Calculated properties

Formula; Symmetry; Case; Method; Remark; Result; measured
LiAgPb₂Cl₆; R3; -; MACE-MPA-0 (machine-learned potential); -; lowest optical phonon frequency at Γ (imaginary shown as negative) 36.05 1/cm; -
1T-NbSe₂; -; under an applied pressure of 2 GPa; GFN1-xTB (tight binding); -; lowest optical phonon frequency at Γ (imaginary shown as negative) 112.4 1/cm; -
Al₂At₃; I4₁/amd; -; LDA; -; lowest optical phonon frequency at Γ (imaginary shown as negative) -46.07 1/cm; -
Mg₂Y₂LuIn; P3̄m1; (0001) in-plane biaxial strain of +1.5%, no out-of-plane cell relaxation; PET-OMAD-S (machine-learned potential); -; lowest optical phonon frequency at Γ (imaginary shown as negative) 65.16 1/cm; -
two-layer pseudowollastonite (CaSiO₃); -; (001) plane strained biaxially by +2%; PBEsol; -; "lowest optical phonon frequency at Γ (imaginary shown as negative) 43.60 1/cm; ε∞ (isotropic average) 2.883; orientationally averaged refractive index in the long-wavelength limit 1.698"; unstrained CaSiO3 (pseudowollastonite, C2/c): refractive index 1.611 (at 589 nm)
Ca2CdIBr5; Cm; +2.4% uniaxial strain along [010], other dimensions held; rVV10; -; lowest optical phonon frequency at Γ (imaginary shown as negative) 30.31 1/cm; -
Pd₇In; I4/mmm; [100] axis strained uniaxially by +3%; PBEsol; -; lowest optical phonon frequency at Γ (imaginary shown as negative) 93.47 1/cm; -
Ir₃CuAl₄; Pmmm; -; PET-OMat-S (machine-learned potential); -; lowest optical phonon frequency at Γ (imaginary shown as negative) 23.30 1/cm; -
In₄As₂NP; Cm; [001] axis strained uniaxially by +3%; PBEsol; -; lowest optical phonon frequency at Γ (imaginary shown as negative) 33.44 1/cm; -
Be5STe4; R3m; -1% biaxial strain in the (10-10) plane; SevenNet-l3i5 (machine-learned potential); -; lowest optical phonon frequency at Γ (imaginary shown as negative) 44.92 1/cm; -
GaCl₂I; P1̄; -; LDA; -; lowest optical phonon frequency at Γ (imaginary shown as negative) 36.01 1/cm; -
Cu₂TeI₆; R3̄; -; rVV10; -; lowest optical phonon frequency at Γ (imaginary shown as negative) 32.39 1/cm; -
BeGeN2; I-42d; -; r2SCAN; -; "lowest optical phonon frequency at Γ (imaginary shown as negative) 267.4 1/cm; orientation-averaged phonon thermal conductivity at 300 K 75.43 W/m·K; lattice thermal conductivity perpendicular to the c axis at 300 K 70.98 W/m·K; c-axis κ_lat at 300 K 84.33 W/m·K; isotropic average of the lattice thermal conductivity tensor at 300 K in the absence of isotopic disorder 91.17 W/m·K"; -
PdZn₅; P6̄2m; -; PBEsol; -; "lowest optical phonon frequency at Γ (imaginary shown as negative) 109.2 1/cm; e-ph resistivity at 300 K (I ∥ ab) 7.170 μΩ·cm; phonon contribution to the c-axis resistivity at 300 K 5.406 μΩ·cm; electron-phonon coupling constant λ 0.334; electronic mean free path at T = 300 K 14.37 nm"; -
V₂Au; C2/m; -2.4% uniaxial deformation along [001], cell otherwise fixed; r2SCAN; -; lowest optical phonon frequency at Γ (imaginary shown as negative) 102.2 1/cm; -
Cu₂InScSe₃S; P1; lattice fixed to that of Cu₂InAlSe₃S; PBEsol; -; lowest optical phonon frequency at Γ (imaginary shown as negative) 37.23 1/cm; -
Ba₃MoO₆; C2/m; (010) in-plane biaxial strain of +2%, no out-of-plane cell relaxation; PBEsol; -; "lowest optical phonon frequency at Γ (imaginary shown as negative) 60.04 1/cm; ε∞ (isotropic average) 4.869; orientationally averaged refractive index in the long-wavelength limit 2.207"; -
HfV₃C₄; Pm3̄m; -; PBEsol; -; lowest optical phonon frequency at Γ (imaginary shown as negative) 176.6 1/cm; -
ordered In₀.₅Al₀.₂₅Ga₀.₂₅Se; C2; -; PBEsol; -; lowest optical phonon frequency at Γ (imaginary shown as negative) 26.33 1/cm; -
La₅In; P4/mmm; -; SevenNet-0 (machine-learned potential); doubtful: it relaxed to a cell whose proportions differ from the given one's by over 8%; lowest optical phonon frequency at Γ (imaginary shown as negative) 19.88 1/cm; -
La2Rh3Ni; R-3m; -; HSE06; -; lowest optical phonon frequency at Γ (imaginary shown as negative) 80.53 1/cm; -
SiSe₂; P3̄m1; lattice fixed to that of SiS₂; rVV10; -; lowest optical phonon frequency at Γ (imaginary shown as negative) 137.1 1/cm; -
omega-phase Ti; -; [0001] axis strained uniaxially by -1.5%; LDA; -; lowest optical phonon frequency at Γ (imaginary shown as negative) 144.1 1/cm; -
La2InCd; P4/mmm; -; PET-OMat-S (machine-learned potential); -; lowest optical phonon frequency at Γ (imaginary shown as negative) 72.16 1/cm; -
Cd4BeS5; I-4m2; -; HSE06; -; lowest optical phonon frequency at Γ (imaginary shown as negative) 43.54 1/cm; -
HfSnPt₂Se₈; P2/m; [100] axis strained uniaxially by -2.4%; MACE-MPA-0+D3(BJ) (machine-learned potential); -; lowest optical phonon frequency at Γ (imaginary shown as negative) -56.62 1/cm; -
Ti2Sn2Te3SSe4; P1; +3.6% shear strain between [010] and [001]; r2SCAN; -; lowest optical phonon frequency at Γ (imaginary shown as negative) 30.59 1/cm; -
BaLi₂Al; Cmcm; -; MACE-MPA-0 (machine-learned potential); -; lowest optical phonon frequency at Γ (imaginary shown as negative) 40.70 1/cm; -
2H-SiC; P63mc; +0.75% biaxial strain in the (11-20) plane; PBEsol; -; "lowest optical phonon frequency at Γ (imaginary shown as negative) 251.9 1/cm; orientation-averaged phonon thermal conductivity at 300 K 435.6 W/m·K; lattice thermal conductivity perpendicular to the c axis at 300 K 456.3 W/m·K; c-axis κ_lat at 300 K 394.2 W/m·K; isotropic average of the lattice thermal conductivity tensor at 300 K in the absence of isotopic disorder 490.7 W/m·K"; "unstrained SiC (4H, P63mc): thermal conductivity 345 W/(m K) (single crystal, along c, 300 K, semi-insulating); unstrained SiC (6H, P63mc): thermal conductivity 4.9 W/(cm K) (300 K), thermal conductivity 4.9 W/(cm K) (in the basal plane, 298 K)"
MnRhCoSi; F4̄3m; -; HSE06; -; lowest optical phonon frequency at Γ (imaginary shown as negative) 223.7 1/cm; -
Fe₅Al₄Si; P4/mmm; -; r2SCAN; doubtful: it relaxed to a cell whose proportions differ from the given one's by over 8%; lowest optical phonon frequency at Γ (imaginary shown as negative) 96.22 1/cm; -
Ni₂Ge; P6₃/mmc; (0001) plane strained biaxially by +1%; LDA; -; lowest optical phonon frequency at Γ (imaginary shown as negative) 89.89 1/cm; -